Simulation summary

crystal, space group, theory, result
Sc2SiSe, R-3m, PET-OMat-S (machine-learned potential), unit-cell volume (hexagonal axes) 248.0 Å³; number of formula units Z 3
Na₅Fe₂(CO₃)₂(PO₄)₂, "Pm, #6", r2SCAN+U, cell volume (25 atoms) 301.0 Å³
hexagonal FeSe, P63/mmc, GGA-PBEsol, cell volume 63.18 Å³; number of formula units Z 2
SeO₃, "R3̄c, #167", r²SCAN, "volume of the unit cell (hexagonal axes, 24 atoms) 229.1 Å³"
Mg8Pt2Bi3, Cmmm, GGA-PBEsol, cell volume 608.6 Å³; number of atoms in the cell 26
Ir₂InB₂, "I4/mmm, #139", r²SCAN, cell volume (10 atoms) 126.3 Å³; volume per atom 12.63 Å³
Ga₄AlN₃P₂, "C2, #5", PET-OMat-S (machine-learned potential), volume of the unit cell (Z = 2) 294.5 Å³; volume per atom 14.73 Å³
CeTaN3, Pnma, r2SCANh, volume of the conventional unit cell 250.6 Å³; number of formula units Z 4; volume per atom 12.53 Å³
ZnPt5, C2/m, r²SCAN, conventional cell volume (12 atoms) 179.7 Å³
Y₂HfNbN₄, "P2/m, #10", r²SCAN, volume of the unit cell (Z = 1) 100.6 Å³
fluorite CdF₂, "Fm3̄m, #225", WC, volume of the conventional unit cell 157.4 Å³; number of formula units Z 4; volume per atom 13.12 Å³
NaI, "Fm3̄m, #225", GGA-PBEsol, unit cell volume 259.7 Å³; number of atoms in the cell 8; volume per atom 32.46 Å³
TaWAl, "Fmm2, #42", SOGGA, volume of the unit cell (Z = 12) 581.3 Å³
K₂Ca₂IBr₅, "P1, #1", r²SCAN, cell volume (10 atoms) 376.7 Å³
Zr₃Ti₃CoSe₂, "P6̄2m, #189", rev-vdW-DF2, volume of the conventional unit cell 154.2 Å³; number of atoms in the cell 9
CaFeIrP2, I-4m2, r²SCAN, cell volume (10 atoms) 156.9 Å³; volume per atom 15.69 Å³